Calculated properties

| Crystal | Space group | Case | Functional | Remark | Result |
|---|---|---|---|---|---|
| Lu3B5O12 | Pmna, No. 53 | Lu(i) center, Δμ at the growth limit of lowest defect ΔH_f | r2SCAN with HSE06 band edges | - | formation energy with Fermi level in mid gap 4.68 eV |
| Zn2SiO4-III | - | (1 0 0) slab, outermost layer Zn2O2, subsurface O | DFT (r2SCAN) | - | outer atoms move out from slab middle (Zn) -0.34 Å; outer atoms move out from slab middle (O) -0.13 Å |
| Cs2Hg3S4 | Ibam, No. 72 | - | r2SCAN+rVV10 and r2SCAN | - | electron Frohlich coupling 2.18; electron polaron binding 39 meV; electron polaron mass 0.47 m_e; mean longitudinal polar phonon 17 meV |
| CoTa4S8 | P63/mmc, No. 194 | - | hybrid DFT (HSE06) | - | calculated band gap 0.00 eV |
| ZnMnTe2 | R3m, No. 160 | - | r2SCAN+rVV10 | - | shear modulus 17.1 GPa; Young's modulus 45.7 GPa; Poisson ratio 0.34; density 5.29 g/cm³; hydrostatic bulk modulus 46.6 GPa; universal anisotropy index 0.69 |
| ZnHfN2 | Pca21 | - | DFT (r2SCAN) | - | net magnetic moment 0.00 μB/atom |
| SrAmHfTiO6 | F-43m, No. 216 | - | hybrid DFT (HSE06) | - | calculated least direct gap 0.77 eV |
| YNiTe2 | P2/m, No. 10 | - | r2SCAN+rVV10 | - | plasma frequency 2.39 eV; rms Fermi velocity 3.74 ×10⁵ m/s; resistivity times mean free path 35.3 ×10⁻¹⁶ Ω m²; lowest plasma frequency 2.19 eV; highest plasma frequency 2.64 eV; resistivity times mean free path along best axis 30.5 ×10⁻¹⁶ Ω m² |
| Cs2PdBr2F2 | Pmm2, No. 25 | - | hybrid DFT (HSE06) | - | calculated least direct gap 3.08 eV; calculated band gap with spin-orbit coupling 2.91 eV |
| AgIn5Te8 | P-42m, No. 111 | n-type carriers | HSE06+SOC | - | highest power factor over relaxation time (with a coefficient of at least 100 microvolt per K, 300 K) 2.5 ×10¹⁰ W/(m K² s); highest power factor over relaxation time (with a coefficient of at least 100 microvolt per K, 600 K) 15 ×10¹⁰ W/(m K² s); highest power factor over relaxation time (with a coefficient of at least 100 microvolt per K, 900 K) 41 ×10¹⁰ W/(m K² s) |
| amorphous Nb67Hf23Pb10 oxide | - | - | DFT (r2SCAN) | a learned potential made the glass | static dielectric constant 20.907 |
| Zr2WMn2Fe | Cmcm, No. 63 | - | DFT (r2SCAN) | - | net magnetic moment 0.00 μB/atom |
| Co4Rh5Be3 | P4/mmm | double counting: fixed, bands: r2scan, kelvin: 600 | r2SCAN+DMFT at 600 K with a fixed double counting, paramagnetic | - | paramagnet's gap by DMFT 0.0 eV; paramagnet's largest lasting local moment along one axis by DMFT 1.01 μB; largest instantaneous local moment along one axis by DMFT 1.70 μB |
| Gd6IrI10 | P-1, No. 2 | - | r2SCAN+rVV10 | - | nearest neighbours (Gd–Ir) 2.67 Å; nearest neighbours (Gd–I) 3.02 Å |
| Pnma Sb2S3(100) on F-43m SiGe(110) | - | - | r2SCAN+rVV10 | - | work of separation 0.983 J/m²; shortest distance across 2.17 Å; interface dipole -0.602 eV |
| orthorhombic CsH2AsO4 | - | n-type carriers | HSE06+SOC | - | Seebeck coefficient at 300 K (doping 1e+18 per cm³) -401 μV/K; Seebeck coefficient at 300 K (doping 1e+19 per cm³) -211 μV/K; Seebeck coefficient at 300 K (doping 1e+20 per cm³) -67 μV/K |